DFT results

[r2SCAN+rVV10] B2MoS4 (space group R3m, #160), temperature: 400, grain: 100: highest principal lattice thermal conductivity (LTC) at 400 K from an r2SCAN phonon BTE calculation = 92.90 W m-1 K-1, lattice contribution to the thermal conductivity at 400 K (directional average, single isotope per element, r2SCAN + BTE) = 69.31 W m-1 K-1, four-phonon scattering fraction for heat-carrying modes at 400 K from the Boltzmann transport equation with r2SCAN = 3.0 %, phonon mean-free-path at a normalised accumulated thermal conductivity of 0.5 at 400 K (Peierls–Boltzmann equation, r²SCAN) = 112.8 nm, BTE-calculated LTC along the a axis at 400 K using r2SCAN = 92.90 W m-1 K-1, lattice thermal cond. κ_latt ∥ b (T = 400 K, r2SCAN, Boltzmann eq.) = 92.90 W m-1 K-1